crystal	symmetry	method	total magnetic moment per atom [Bohr magnetons per atom]
HfFe5	F-43m	DFT (r2SCAN)	2.0
HgCdF6	R-3	DFT (r2SCAN)	0.0